orthorhombic Ac4Be3O9 (Amm2, orthorhombic); HSEsol; net moment 0.0 μB per atom
orthorhombic InAl3PAs3 (Pmm2, orthorhombic); PET-OMat-S (machine-learned potential); volume 24 Å³ per atom
orthorhombic Ca2MnIr2 (Immm, orthorhombic); r2SCAN + spin-orbit coupling; orbital moments (spins along c, Mn) 0.052 μB
AlTiVO6 (P42nm); DFT (r2SCAN); mean Bader charge (Al) 2.60 e; mean Bader charge (Ti) 2.37 e; mean Bader charge (V) 2.41 e; mean Bader charge (O) -1.23 e